Calculated properties

Crystal; Theory; Unit cell volume [Å³]; Number of formula units Z
CuAu-ordered Ga2AsP; DFT (r2SCAN); 86.73; 1